Ce3NdSm4N8 [R-3m] / r2SCAN / net moment without the 4f moments of Nd and Sm: 0.00 μB per formula unit